DFT results

Task: estimate the r2SCAN result for Y₃SbS₂ (P3̄m1).
Answer: states at the Fermi level per eV per atom of its element (Y 4d) 0.56, states at the Fermi level per eV per atom of its element (Sb 5s) 0.005, states at the Fermi level per eV per atom of its element (Sb 5p) 0.093 and states at the Fermi level per eV per atom of its element (S 3p) 0.059

Q: What does SG4 give for LaAuSTe (R-3m)?
A: The density of states within about 0.2 eV of the Fermi level is 0.025 states/eV per atom.